First-principles data

Crystal & Space group & Case & Method & Result \\
\hline
FrGeH3 & Pmn21 & - & r2SCAN+rVV10 & hole effective mass along [001] 0.33 mₑ; mh* (∥ b) 0.57 mₑ; a-axis hole mass mh,a 0.77 mₑ \\
Pb2RuBaO6 & R-3 & - & OFR2 & V/N 15.6 Å3/atom \\
TiPtSe4 & P-3m1 & - & r2SCAN+D3(BJ) & D(E) averaged from about 0.4 eV below to about 0.4 eV above EF 0.269 states/eV per atom \\
Ga2Ir2Co2FeTi & P-4m2 & - & r²SCAN & bulk modulus K 213 GPa \\
In9Au2Ba3 & Immm & - & r²SCAN & DOS at the Fermi level 0.40 per eV per atom \\
WCoZn2O6 & R3 & - & r2SCAN+U & effective hole mass parallel to the ab plane 3.0 mₑ; hole effective mass along [001] 7.8 mₑ \\
B11 AgTi & - & uniaxial strain ∥ [110]: +2.4%, transverse dimensions constant & HISS & frequency of the lowest Γ-point optical mode (negative values denote imaginary frequencies) 84.99 cm-1 \\
Ru(0001) on a zircon-structured ZrSiO4(101) substrate & - & - & r2SCAN+rVV10 & interface distance d_int 2.20 Å \\
CPN3 & I212121 & - & HSE & V/N 18.1 Å3/atom \\
RuMo & C2/m & - & r²SCAN & wavelength of the dip in reflectivity 430 nm; reflectivity at the dip 63 % \\
C10H9Cl2NO3 & P-1 & - & r2SCAN+rVV10 & energy above the convex hull 227 meV/atom; E_coh per atom 4.91 eV atom⁻¹; ρ_calc 1.68 g/cm³ \\
Ti2O(0001) (P-3m1) grown on Ta2N(10-10) (P-31m), fit 3 & - & - & r2SCAN+rVV10 & separation work 4.53 J/m2; d_min (film–substrate) 2.04 Å; ΔΦ (film relative to the substrate) 0.385 eV \\
Mg3ZnSe4 & P-43m & holes & r2SCAN + SOC & thermoelectric power (TEP) at 300 K with doping of 1e+18 per cubic centimetre 578 μV K⁻¹; thermoelectric power (TEP) at 300 K with doping of 1e+19 per cubic centimetre 381 μV K⁻¹; thermoelectric power (TEP) at 300 K with doping of 1e+20 per cubic centimetre 196 μV K⁻¹; thermoelectric power (TEP) at 300 K with doping of 1e+21 per cubic centimetre 69 μV K⁻¹ \\
Ba on BAs(110) & - & - & r²SCAN & specific interface energy γi -1.11 J/m2 \\
Zn3Ag4MgBa2 & P-4m2 & - & r²SCAN & real part of the dielectric constant at a wavelength of 633 nm -14; imaginary dielectric function ε2(633 nm) 15 \\
zinc selenite (ZnSeO3) & Pbca & at 600 kelvin & r²SCAN & phonon thermal conductivity 1.4 W/(m K); phonon thermal conductivity of the isotopically pure crystal 1.5 W/(m K); polycrystalline lattice thermal conductivity (100 nm grain size) 1.3 W/(m K); lattice component of thermal diffusivity 0.51 mm²/s; CV per unit volume 2.83 MJ/(m³ K); anharmonic linewidth/frequency (heat-capacity-weighted, %) 7.0 \\